Simulation summary

HSE06+D3 predicts that a neutral S vacancy in WMoS4 (space group Pmma) (S-rich) has an E_form of 3.4 eV. optPBE-vdW predicts that a neutral O vacancy in Ti3IrO (space group I4/mcm) (30-atom cell, from the pure elements) (remark: doubtful: it includes the strain energy of another functional's geometry) has an E_form of 5.9 eV.